Simulation summary

| Compound | Space group | Case | Functional | Remark | Result |
|---|---|---|---|---|---|
| Ru3CoNiAl5 | P4mm, no. 99 | - | PET-OMat-S (machine-learned potential) | without LO-TO splitting | highest zone-center phonon 367 cm⁻¹ |
| CsNpTe2Cl | P2_1/m, no. 11 | - | r2SCAN+rVV10 | - | volume 39.1 Å³ per atom |
| strontium arsenide (Sr3As2) | P-3m1, no. 164 | - | r2SCAN+rVV10 | - | energy above hull 26 meV/atom; cohesive energy 3.72 eV/atom; density 4.24 g/cm³ |
| BaBiO2F | P2_1/m, no. 11 | - | HSE06 | - | calculated band gap 3.94 eV |
| SrIrNiP2 | I-4m2, no. 119 | - | HSE06 | - | lowest optical phonon at the zone centre (negative if imaginary) 91.32 cm⁻¹ |
| Mg2CdSc6Zn3 | Cmmm | - | AM05 | - | calculated band gap 0.00 eV |
| InGa3N4 | P3m1 | N vacancy, site 1b at 1/3 2/3 0.92, in equilibrium with the phases into which the crystal would decompose | r2SCAN with HSE06 band edges | further charges may be stable | formation energy with Fermi level in mid gap -0.18 eV |
| rock-salt rubidium fluoride | - | (110) facet, outermost layer RbF, subsurface RbF, from the bulk band edges | r2SCAN | - | surface ionization energy 6.25 eV |
| Nb3Mn8Zn | Cm, no. 8 | - | r2SCAN | - | mean Bader charge (Nb) 0.68 e; mean Bader charge (Mn) -0.24 e; mean Bader charge (Zn) -0.10 e |
| film of L12 Ni3Si(110) on cubic Mo3Ge(110), fit 2 | - | - | r2SCAN+rVV10 | - | shortest distance across 2.50 Å |
| plutonium arsenide (PuAs) | Fm-3m, no. 225 | - | r2SCAN+rVV10 | - | nearest neighbours (Pu–As) 2.96 Å |
| niobium pentabromide (NbBr5) | P-1, no. 2 | - | r2SCAN+rVV10 | - | electron mass (at 11° from the normal to the ab plane) 2.7 m_e; electron mass (at 7° from a) 6.7 m_e; electron mass (at 27° from [110]) 14 m_e |
| AlCr2VS6 | R3, no. 146 | - | r2SCAN shifted to the HSE06 gap | - | refractive index at 589 nm (across c) 3.24; refractive index at 589 nm (along c) 3.60 |
| film of tetragonal AgLaOS(001) on cubic ZnS(110) | - | - | r2SCAN+rVV10 | - | work of separation 0.63 J/m²; shortest distance across 2.33 Å; interface dipole 0.55 eV |
| BaNi(SeO4)2 | R-3 | - | r2SCAN+U | - | magnetic moment 0.17 μB per atom |
| TiV2Ga3 | Cmmm, no. 65 | under uniaxial strain of +1.2% in the [010] direction | PET-OMAD-S (machine-learned potential) | - | volume 14.1 Å³ per atom |
| palmierite-type Ba3Nb2O8 | - | - | r2SCAN | - | magnetic moment 0.00 μB per atom |
| RuRh4In5 | P4/mmm, no. 123 | - | r2SCAN | - | reflectance (450 nm) 46 %; reflectance (550 nm) 48 %; reflectance (633 nm) 50 %; reflectance (650 nm) 51 % |
| AgScP2Se6 | P-31c, no. 163 | As-for-Se substitution (As_Se) | r2SCAN+rVV10 with HSE06 band edges | further charges may be stable | zero phonon line (electron capture at charge 0) 1.53 eV; relaxation energy (electron capture at charge 0) 0.34 eV; mean phonon energy (electron capture at charge 0) 26 meV; lower bound on the Huang Rhys factor (electron capture at charge 0) 13.1; classical barrier to nonradiative capture (electron capture at charge 0) 1.06 eV; emission peak if radiative (electron capture at charge 0) 1.19 eV |
| KBeP | Pnma, no. 62 | - | r2SCAN | - | quadrupole coupling size (Be) 1.15 MHz; highest NQR line (Be) 0.577 MHz; field gradient Vzz (P) 2.17 ×10²¹ V/m²; field gradient's asymmetry (P) 0.18 |
| MoRh4Pt4 | I4/mmm, no. 139 | (100) facet, 4.1 Å slab | HSE06 | - | calculated band gap 0.00 eV |
| Ni3(P2O7)2 | P1, no. 1 | - | r2SCAN+U | - | energy above hull 125 meV/atom; density 3.62 g/cm³ |
| Sr4Au3Sn | Pmm2, no. 25 | - | r2SCAN | - | colour CIELAB (L*) 72; colour CIELAB (a*) 3; colour CIELAB (b*) 7; colour CIELAB (C*) 7 |
| NbNiCu | P6/mmm | - | r2SCAN | - | absorption of a small sphere in water (400 to 700 nm) 9.3 μm²/μm³; absorption of a small sphere in water (700 to 1350 nm) 4.4 μm²/μm³ |
| Sr2Pd4GeAs3 | P-4m2, no. 115 | - | r2SCAN | - | electrons per atom (filled shells, As 4s) 1.7; band centre from the Fermi level (filled shells, As 4s) -11.37 eV; electrons per atom (filled shells, As 4p) 3.9; band centre from the Fermi level (filled shells, As 4p) -3.52 eV |
| Y3CuO | Cmcm, no. 63 | - | BEEF-vdW | - | density of states within about 0.4 eV of the Fermi level 0.792 states/eV per atom |
| MoPtCo | Cmmm, no. 65 | - | r2SCAN | - | density 14.25 g/cm³; mean distance to the nearest neighbour 2.596 Å; lattice constant a 3.791 Å; lattice constant b 11.35 Å; lattice constant c 3.792 Å; mean distance from the Co site to its 12 nearest neighbours 2.661 Å |
| C6H4N10S2Zn | C2/c | electrons | HSE06+SOC | - | Seebeck coefficient at 900 K (doping 1e+18 per cm³) -718 μV/K; Seebeck coefficient at 900 K (doping 1e+19 per cm³) -520 μV/K; Seebeck coefficient at 900 K (doping 1e+20 per cm³) -321 μV/K; Seebeck coefficient at 900 K (doping 1e+21 per cm³) -120 μV/K |
| Pt2AgAu | R3m, no. 160 | - | r2SCAN | - | elastic constant (C11) 307 GPa; elastic constant (C12) 152 GPa; elastic constant (C13) 140 GPa; elastic constant (C33) 263 GPa; elastic constant (C44) 32.4 GPa; elastic constant (C14) 13.2 GPa |
| TaFeGe | Pnma, no. 62 | - | r2SCAN | - | bulk modulus 185 GPa |
| Ag3InGa2Se6 | I-4, no. 82 | Na interstitial (Na_i) | a hydrogen-like model (on r2SCAN+rVV10's band mass) | a hydrogen-like estimate | defect's donor level, below the conduction-band bottom 0.01 eV; defect's deepest level, from the nearer band edge 0.01 eV |
| C-type yttria | - | B-for-Y substitution (B_Y), site at 0 0 0, multiplicity 8, Wyckoff letter a | r2SCAN with HSE06 band edges | further charges may be stable | zero phonon line (electron capture at charge +1) 4.28 eV; relaxation energy (electron capture at charge +1) 1.12 eV; mean phonon energy (electron capture at charge +1) 49 meV; lower bound on the Huang Rhys factor (electron capture at charge +1) 22.7; classical barrier to nonradiative capture (electron capture at charge +1) 2.22 eV; emission peak if radiative (electron capture at charge +1) 3.16 eV |